Computed values

At the PET-OMat-S (machine-learned potential) level, LuCrB4 (space group Cmmm) (remark: without LO-TO splitting) shows an ω_max(Γ) of 954 1/cm.